Computed values

Crystal & Symmetry & Theory & Mean nearest-neighbour (NN) distance of cadmium for a coordination number of 4 [angstrom] & Mean nearest-neighbour (NN) distance of zinc for a coordination number of 4 [angstrom] \\
\hline
monoclinic Hg$_2$CdZnTe$_4$ & Cm, monoclinic & PBEsol & 2.825 & 2.669 \\